formula & symmetry & system & theory & result \\
\hline
chromium titanium sulfide (CrTiS3) & R-3, no. 148 & - & r2SCAN meta-GGA & ⟨V_Bader⟩(Cr) 9.8 Å³; ⟨V_Bader⟩(Ti) 9.4 Å³; ⟨V_Bader⟩(S) 23.1 Å³ \\
Co-Ir-Pt compound Co2Ir3Pt2 & Cmmm, no. 65 & - & r2SCAN meta-GGA & Co spin moment magnitude (with SOC) 2.10 μ_B; Ir spin moment magnitude (with SOC) 0.16 μ_B; Pt spin moment magnitude (with SOC) 0.24 μ_B \\
zirconium vanadium carbide (Zr5VC6) & P-3m1, no. 164 & - & PET-OMat-S (machine-learned potential) & wavenumber of the lowest-lying optical phonon at the Brillouin zone centre (negative if imaginary) 95.35 1/cm \\
Rh4GeSb3 & Pm, no. 6 & 121Sb Mössbauer spectroscopy & r2SCAN meta-GGA & mean IS (vs. InSb) 1.18 mm/s \\